{"compound": "Ba2GeAs2", "space_group": "P21/c", "method": "r²SCAN", "volume of the unit cell [Å³]": 637.2, "number of atoms in the cell": 20}
{"compound": "CsCl-type RuV", "method": "r²SCAN", "volume of the unit cell [Å³]": 26.62, "number of atoms in the cell": 2}
{"compound": "NbZrPb2O6", "space_group": "P4/mmm", "method": "LDA", "volume of the unit cell (10 atoms) [Å³]": 134.2, "volume per atom [Å³]": 13.42}
{"compound": "Al2GaSbAs2", "space_group": "I-4m2", "method": "PET-OMat-S (machine-learned potential)", "volume of the unit cell [Å³]": 309.5, "number of atoms in the cell": 12}
{"compound": "GaAl3S6", "space_group": "R-3", "method": "PBEsol", "volume of the unit cell (hexagonal axes) [Å³]": 537.3, "number of atoms in the cell": 30}
{"compound": "AgLiCl2", "space_group": "P-4m2", "method": "PET-MAD-S 1.6 (machine-learned potential)", "volume of the unit cell (4 atoms) [Å³]": 93.75}
{"compound": "IrRu", "space_group": "P-6m2", "method": "PBEsol", "volume of the unit cell (2 atoms) [Å³]": 27.36, "volume per atom [Å³]": 13.68}
{"compound": "AlTi3CN3", "space_group": "Pm-3m", "method": "r²SCAN", "volume of the unit cell [Å³]": 75.36, "number of formula units Z": 1}
{"compound": "SrBaOI2", "space_group": "Ima2", "method": "MACE-MPA-0 (machine-learned potential)", "volume of the unit cell [Å³]": 703.2, "number of formula units Z": 4, "volume per atom [Å³]": 35.16}
{"compound": "Li2Si4O9", "space_group": "P2", "method": "r²SCAN+rVV10", "volume of the unit cell [Å³]": 419.7, "number of atoms in the cell": 30}
{"compound": "MgZn2-type Ru2Y", "method": "r²SCAN", "volume of the unit cell (12 atoms) [Å³]": 211.6}
{"compound": "beta-cobalt", "method": "SevenNet-0 (machine-learned potential)", "volume of the unit cell [Å³]": 43.70, "number of atoms in the cell": 4}
{"compound": "TiNH", "space_group": "F-43m", "method": "HSE03", "volume of the unit cell (12 atoms) [Å³]": 99.77}
{"compound": "KNdRu4P4", "space_group": "C2/m", "method": "PBEsol", "volume of the unit cell [Å³]": 342.4, "number of formula units Z": 2}
{"compound": "TiHfBa2O6", "space_group": "Fm-3m", "method": "r²SCAN", "volume of the unit cell [Å³]": 544.0, "number of formula units Z": 4}
{"compound": "Au8Rh", "space_group": "I4/mmm", "method": "r²SCAN", "volume of the unit cell (18 atoms) [Å³]": 307.6, "volume per atom [Å³]": 17.09}
{"compound": "CoTa", "space_group": "Cmcm", "method": "PBEsol", "volume of the unit cell [Å³]": 111.2, "number of formula units Z": 4, "volume per atom [Å³]": 13.91}
{"compound": "RuPd", "space_group": "P4/mmm", "method": "PBEsol", "volume of the unit cell [Å³]": 27.81, "number of atoms in the cell": 2, "volume per atom [Å³]": 13.90}
{"compound": "ZnMgBaI6", "space_group": "Pc", "method": "r²SCAN+rVV10", "volume of the unit cell [Å³]": 697.1, "number of atoms in the cell": 18}
{"compound": "MoAs", "space_group": "P63/mmc", "method": "r²SCAN", "volume of the unit cell [Å³]": 64.84, "number of formula units Z": 2, "volume per atom [Å³]": 16.21}
{"compound": "ZnCo2Mg", "space_group": "I4/mmm", "method": "r²SCAN", "volume of the unit cell [Å³]": 104.3, "number of formula units Z": 2}
{"compound": "TaYCa2O6", "space_group": "Pc", "method": "r²SCAN", "volume of the unit cell (Z = 2) [Å³]": 260.6}
{"compound": "ordered Cd0.25Zn0.75S", "space_group": "Cm", "method": "r²SCAN", "volume of the unit cell [Å³]": 335.3, "number of atoms in the cell": 16}
{"compound": "InAlN2", "space_group": "P4/mmm", "method": "r²SCAN", "volume of the unit cell [Å³]": 42.90, "number of atoms in the cell": 4}
{"compound": "Sn2Cu3Au3", "space_group": "Amm2", "method": "PET-OMat-S (machine-learned potential)", "volume of the unit cell [Å³]": 280.2, "number of formula units Z": 2}
{"compound": "NbTi2HfN4", "space_group": "P3m1", "method": "PBEsol", "volume of the unit cell (8 atoms) [Å³]": 81.07, "volume per atom [Å³]": 10.13}
{"compound": "Mn3NiCaO8", "space_group": "R-3m", "method": "PBE+U", "volume of the unit cell (hexagonal axes) [Å³]": 502.3, "number of atoms in the cell": 39}
{"compound": "Al4NbEr", "space_group": "F-43m", "method": "MACE-MPA-0 (machine-learned potential)", "volume of the unit cell (24 atoms) [Å³]": 426.0}
{"compound": "LaCN2Br", "space_group": "P21/m", "method": "PBEsol", "volume of the unit cell [Å³]": 164.4, "number of formula units Z": 2}
{"compound": "GaPd2", "space_group": "Pnma", "method": "revPBE", "volume of the unit cell (12 atoms) [Å³]": 184.0}
{"compound": "Rb2Te2", "space_group": "Pbam", "method": "r²SCAN+rVV10", "volume of the unit cell [Å³]": 308.7, "number of formula units Z": 2}
{"compound": "CsCuO2H2", "space_group": "P21/c", "method": "r²SCAN+rVV10", "volume of the unit cell [Å³]": 187.6, "number of atoms in the cell": 12, "volume per atom [Å³]": 15.63}